monoclinic Be$_2$MnI$_8$ (beryllium manganese iodide) [#12] by HSE06 -> sizes of the largest moments within atomic spheres (Mn) 4.25 μB, sizes of the largest moments within atomic spheres (I) 0.12 μB
tetragonal Bi$_{16}$O$_{25}$ (bismuth oxide) [#121] by HSE06 -> sizes of the largest moments within atomic spheres (O) 0.61 μB